With r2SCAN, we obtain for the (010) surface plane of antimony oxychloride [P2_1/c] (outermost layer Sb, subsurface O) an outward relaxation of surface Sb atoms relative to the slab center of -0.20 angstrom.
Calculations on the (01-18) surface plane of tellurantimony (antimony telluride) (outermost layer Te, subsurface Sb) with r2SCAN+rVV10 yield an outward relaxation of surface Te atoms relative to the slab center of -0.09 angstrom.
With r2SCAN, we obtain for the (100) surface plane of red lead [Pbam] (outermost layer 2 O, subsurface 3 Pb) an outward relaxation of surface O atoms relative to the slab center of -0.10 angstrom.
With r2SCAN, we obtain for the (001) surface plane of Nb2Si [Pnma] (outermost layer Nb, subsurface Si) an outward relaxation of surface Nb atoms relative to the slab center of -0.38 angstrom.
Calculations on the (10-17) surface plane of MnHfO3 [R-3] (outermost layer O, subsurface Mn, O and HfO) with r2SCAN+U yield an outward relaxation of surface O atoms relative to the slab center of -0.13 angstrom.
With r2SCAN+rVV10, we obtain for the (110) surface plane of downeyite (selenium dioxide) (outermost layer a half-occupied layer of O, subsurface Se) an outward relaxation of surface O atoms relative to the slab center of -0.17 angstrom.
With r2SCAN, we obtain for the (221) surface of Fe5Ni3 [Cmmm] (ending in FeNi over Fe3Ni) an outward relaxation of surface Fe atoms relative to the slab center of -0.03 angstrom and an outward relaxation of surface Ni atoms relative to the slab center of -0.14 angstrom.
With r2SCAN, we obtain for the (001) surface of SrAu2Si2 [I4/mmm] (ending in half a plane of Au over Si) an outward relaxation of surface Au atoms relative to the slab center of -0.45 angstrom.
With r2SCAN+rVV10, we obtain for the (10-1) surface of C12H6KN4O2S [P21/m] (ending in H over H, C, half a plane of H, C, H, C, CH and N) an outward relaxation of surface H atoms relative to the slab center of -0.02 angstrom.
With r2SCAN, we obtain for the (210) surface plane of cubic antiperovskite Ca3BiN (outermost layer a half-occupied layer of CaBi, subsurface Ca2N) an outward relaxation of surface Ca atoms relative to the slab center of -0.25 angstrom and an outward relaxation of surface Bi atoms relative to the slab center of -0.10 angstrom.
Calculations on the (001) surface plane of ThRh4B4 [P4_2/nmc] (outermost layer a half-occupied layer of Th, subsurface Rh2B2) with r2SCAN yield an outward relaxation of surface Th atoms relative to the slab center of -0.29 angstrom.
With r2SCAN, we obtain for the (010) surface plane of Ca2InNbO6 [P2_1/c] (outermost layer O, subsurface O and Ca) an outward relaxation of surface O atoms relative to the slab center of -0.26 angstrom.
Calculations on the (20-1) surface of Na2ZnB6O11 [C2/c] (ending in half a plane of B over O) with r2SCAN yield an outward relaxation of surface B atoms relative to the slab center of -0.52 angstrom.
Calculations on the (0001) surface plane of CaGa2As2O7 [R32] (outermost layer a half-occupied layer of Ca, subsurface 3 O) with r2SCAN yield an outward relaxation of surface Ca atoms relative to the slab center of -0.67 angstrom.
Calculations on the (010) surface plane of Sr2ZnAl3 [Cm] (outermost layer Sr2ZnAl3, subsurface Sr2ZnAl3) with r2SCAN yield an outward relaxation of surface Sr atoms relative to the slab center of 0.20 angstrom and an outward relaxation of surface Zn atoms relative to the slab center of -0.18 angstrom.
With r2SCAN, we obtain for the (011) surface of BaNi2Si [Pmmn] (ending in Ba over Ni) an outward relaxation of surface Ba atoms relative to the slab center of -0.02 angstrom.